Crystal	Symmetry	Theory	Remark	Result
BaGa2GeSe6	P1	r2SCAN+rVV10 and r2SCAN	signs depend on the cell's orientation	piezo constant e11 -0.09 C m⁻²; piezo constant e12 -0.02 C m⁻²; piezo constant e13 0.01 C m⁻²; piezo constant e14 -0.17 C m⁻²; piezo constant e15 -0.29 C m⁻²; piezo constant e16 -0.04 C m⁻²
MgNb4O10	P1	DFT (r2SCAN)	signs depend on the cell's orientation	piezo constant e11 -0.40 C m⁻²; piezo constant e12 -0.09 C m⁻²; piezo constant e13 0.10 C m⁻²; piezo constant e14 -0.35 C m⁻²; piezo constant e15 0.24 C m⁻²; piezo constant e16 -0.53 C m⁻²
SrV3(BO3)4	P1	PBEsol+U	signs depend on the cell's orientation	piezo constant e11 -0.42 C m⁻²; piezo constant e12 -0.62 C m⁻²; piezo constant e13 -0.45 C m⁻²; piezo constant e14 -0.02 C m⁻²; piezo constant e15 0.06 C m⁻²; piezo constant e16 -0.31 C m⁻²
BaAg2TiS4	I222	DFT (r2SCAN)	signs depend on the cell's orientation	piezo constant e14 -0.12 C m⁻²; piezo constant e25 0.22 C m⁻²; piezo constant e36 -0.13 C m⁻²
Li2BaSiO4	P63cm	DFT (r2SCAN)	signs depend on the cell's orientation	piezo constant e15 0.09 C m⁻²; piezo constant e31 0.31 C m⁻²; piezo constant e33 -0.74 C m⁻²
Cu4Ga3AlSe8	P1	DFT (r2SCAN)	signs depend on the cell's orientation	piezo constant e11 0.00 C m⁻²; piezo constant e12 0.00 C m⁻²; piezo constant e13 0.00 C m⁻²; piezo constant e14 0.00 C m⁻²; piezo constant e15 0.01 C m⁻²; piezo constant e16 -0.01 C m⁻²
KLiSi2O5	P21	DFT (r2SCAN)	signs depend on the cell's orientation	piezo constant e14 0.03 C m⁻²; piezo constant e16 0.03 C m⁻²; piezo constant e21 -0.02 C m⁻²; piezo constant e22 -0.37 C m⁻²; piezo constant e23 -0.09 C m⁻²; piezo constant e25 0.11 C m⁻²
CoMnS2	P-4m2	r2SCAN+U+rVV10 and HSE06	signs depend on the cell's orientation	piezo constant e15 0.21 C m⁻²; piezo constant e31 0.29 C m⁻²
epsilon-GaTe	P-6m2	r2SCAN+rVV10 and r2SCAN	signs depend on the cell's orientation	piezo constant e22 0.11 C m⁻²
VS3O9	Cc	r2SCAN+U and HSE06	signs depend on the cell's orientation	piezo constant e11 -0.27 C m⁻²; piezo constant e12 -0.21 C m⁻²; piezo constant e13 -0.23 C m⁻²; piezo constant e15 -0.04 C m⁻²; piezo constant e24 -0.25 C m⁻²; piezo constant e26 -0.42 C m⁻²
NaAs	P212121	DFT (r2SCAN)	signs depend on the cell's orientation	piezo constant e14 0.01 C m⁻²; piezo constant e25 0.21 C m⁻²; piezo constant e36 -0.24 C m⁻²
BiCuMo2O8	P1	DFT (r2SCAN)	signs depend on the cell's orientation	piezo constant e11 -0.18 C m⁻²; piezo constant e12 0.06 C m⁻²; piezo constant e13 -0.27 C m⁻²; piezo constant e14 0.05 C m⁻²; piezo constant e15 -0.45 C m⁻²; piezo constant e16 -0.23 C m⁻²
Fe6OF11	Cm	r2SCAN+U and HSE06	signs depend on the cell's orientation	piezo constant e31 -0.03 C m⁻²; piezo constant e32 -0.03 C m⁻²; piezo constant e33 0.08 C m⁻²; piezo constant e35 0.08 C m⁻²
K3Na2LiTeO6	Cc	DFT (r2SCAN)	signs depend on the cell's orientation	piezo constant e31 0.15 C m⁻²; piezo constant e32 -0.33 C m⁻²; piezo constant e33 0.70 C m⁻²; piezo constant e35 -0.15 C m⁻²
Mg2InTaO6	R3	DFT (r2SCAN)	signs depend on the cell's orientation	piezo constant e11 -0.31 C m⁻²; piezo constant e14 0.17 C m⁻²; piezo constant e15 0.62 C m⁻²; piezo constant e22 0.33 C m⁻²; piezo constant e31 -0.26 C m⁻²; piezo constant e33 -0.23 C m⁻²
Ba4Ti3O10	Fmm2	DFT (r2SCAN)	signs depend on the cell's orientation	piezo constant e15 -3.75 C m⁻²; piezo constant e24 -0.28 C m⁻²; piezo constant e31 -2.43 C m⁻²; piezo constant e32 -0.38 C m⁻²; piezo constant e33 -3.61 C m⁻²